Simulation summary

- tetragonal ordered PbS0.6Te0.4 (I-4m2): MACE-MPA-0 (machine-learned potential) cell volume (20 atoms) 739.1 Å³
- orthorhombic NbTaSbO7F (Amm2): SevenNet-l3i5 (machine-learned potential) cell volume (22 atoms) 273.6 Å³, volume per atom 12.44 Å³